LaYS2F2 (P4mm, tetragonal) was studied in r2SCAN meta-GGA, where its EFG Vzz (F) equals -2.25 ×10²¹ V/m² and its ηQ(F) equals 0.01.